Computed values

| compound | symmetry | theory | calculated onset above band gap [eV] | onset of direct absorption at 10 per μm [eV] | direct absorption at 589 nm [per μm] | efficiency of an ideal solar cell 0.5 μm thick by direct absorption [%] |
|---|---|---|---|---|---|---|
| CuHg2AlTe4 | Pmn21 | r²SCAN+rVV10 shifted to the HSE06 gap | 0.09 | 2.16 | 7.8 | 29.0 |
| orthorhombic IO₂PbSb | #63 | r²SCAN shifted to the HSE06 gap | 0.64 | 3.73 | 0.00 | 3.0 |